Crystal & Symmetry & Theory & Remark & Result \\
\hline
melt-quenched amorphous Si0.5La0.39Zr0.11O1.313N0.328 & - & r²SCAN+rVV10 & a learned potential made the glass & k_min(300 K) in the Cahill-Pohl model 0.92 W/mK; κ_min (Cahill-Pohl, high-T limit) 1.0 W/mK; longitudinal acoustic velocity 5.18 km/s; transverse sound speed cT 2.76 km/s \\
trigonal In2Bi2Te5 & P-3m1, No. 164 & r²SCAN+rVV10 & - & Bi 6s orbital occupancy per atom 2.0; Bi 6s-band center vs. EF (occupied states) -11.43 eV; Bi 6p orbital occupancy per atom 2.7; In 5s orbital occupancy per atom 1.3; In 5s-band center vs. EF (occupied states) -5.27 eV; In 5p orbital occupancy per atom 1.7 \\